| Crystal | Symmetry | System | Theory | 300 K Seebeck coefficient when doped to 1e+18 carriers per cubic centimeter [μV/K] | 300 K Seebeck coefficient when doped to 1e+19 carriers per cubic centimeter [μV/K] | 300 K Seebeck coefficient when doped to 1e+20 carriers per cubic centimeter [μV/K] |
|---|---|---|---|---|---|---|
| Sn4GeTe4Se | R3m | mobile holes (h⁺) | HSE06 + SOC | 282 | 136 | 65 |